LuMg24Al15N32 (space group P1) by r²SCANh → magnetization M 0.00 μB per atom
YHf2Fe9 (space group R-3m) by DFT (r2SCAN) → magnetization M 1.52 μB per atom
FeB-type TiSi (space group Pnma) by DFT (r2SCAN) → magnetization M 0.00 μB per atom
triclinic CuWO4 (space group P-1) by r²SCAN+U → magnetization M 0.00 μB per atom
Ba3Hf2O7 (space group I4/mmm) by r²SCAN0 → magnetization M 0.00 μB per atom
BaMoSe3 (space group P63/mmc) by MS1 → magnetization M 0.30 μB per atom
LiSr4Mg7ON7 (space group P3m1) by DFT (r2SCAN) → magnetization M 0.00 μB per atom
W6MoSe6S8 (space group R3) by r²SCAN+rVV10 → magnetization M 0.00 μB per atom
ZnInAlO4 (space group P2/m) by DFT (r2SCAN) → magnetization M 0.00 μB per atom
Sr2YUS6 (space group P21/c) by r²SCAN+rVV10 → magnetization M 0.00 μB per atom
FeSiO3 (space group Pmma) by r²SCAN+rVV10 → magnetization M 0.80 μB per atom
stannite Cu2FeSnS4, (1 0 0) surface plane, 10.8 Å thick by DFT (r2SCAN) (remark: not the ground state) → magnetization M 0.50 μB per atom
Mn2PaSe6 (space group C2/m) by r²SCAN+rVV10 → magnetization M 0.78 μB per atom
Ta3MoCo2Cu2 (space group P4mm) by hybrid DFT (HSE06) → magnetization M 0.26 μB per atom
Fr2LiYbBr6 (space group Fm-3m) by r²SCAN+rVV10 → magnetization M 0.00 μB per atom
Ti2Te3 (space group C2/m) by DFT (r2SCAN) → magnetization M 0.40 μB per atom
IrCo3Ni (space group R3m), (11-20) surface plane, 6.4 Å thick by DFT (r2SCAN) → magnetization M 1.43 μB per atom
Cu2ZnSiSe2S2 (space group C2) by DFT (r2SCAN) → magnetization M 0.00 μB per atom
YScTe3 (space group P2/m) by r²SCAN+rVV10 → magnetization M 0.00 μB per atom
Rb2TcF7 (space group Pmmn) by DFT (r2SCAN) → magnetization M 0.00 μB per atom
Mn2FeSi (space group F-43m) by DFT (r2SCAN) → magnetization M 0.50 μB per atom
La5SiTe4 (space group I4/m) by r²SCAN+rVV10 → magnetization M 0.00 μB per atom
Sc2In2Se (space group R-3m) by DFT-PBEsol → magnetization M 0.00 μB per atom
Fe3NiAs8 (space group P2/m) by DFT (r2SCAN) → magnetization M 0.00 μB per atom